Cl substituting for Se in CaLa2Se4 (I-42d) (1 in 16) was studied in PBEsol, where its substitution energy equals 0.17 eV.
The (101) surface of CIr₂Sr₃ (C2/c) (Sr-terminated, with Ir beneath) was studied in r²SCAN, where its work function equals 2.72 eV.
Within r²SCAN, LaPRh₃ (I4mm) is found to have a plasma frequency of 3.27 eV, a rms Fermi velocity of 3.75 ×10⁵ m/s, a resistivity times mean free path of 18.0 ×10⁻¹⁶ Ω m², a lowest plasma frequency of 3.06 eV, a highest plasma frequency of 3.66 eV and a resistivity times mean free path along best axis of 14.4 ×10⁻¹⁶ Ω m².
Within r²SCAN+rVV10 and r²SCAN, SeTe₂Zn₃ (Cc) (remark: signs depend on the cell's orientation) is found to have a piezoelectric stress coefficient (e11) of -0.03 C/m², a piezoelectric stress coefficient (e12) of 0.03 C/m², a piezoelectric stress coefficient (e13) of 0.00 C/m², a piezoelectric stress coefficient (e15) of -0.02 C/m², a piezoelectric stress coefficient (e24) of -0.02 C/m² and a piezoelectric stress coefficient (e26) of 0.03 C/m².